Simulation summary

Calculations on rhombohedral PbSb$_{2}$Te$_{4}$ in R-3m with r2SCAN+rVV10 yield an incompressibility of 33 GPa.